Computed values

1. Pd5SbTe (space group P4/mmm): DFT (r2SCAN) imaginary part of the dielectric constant due to interband transitions at 3 eV 10, imaginary part of the dielectric constant due to interband transitions at 5 eV 5.4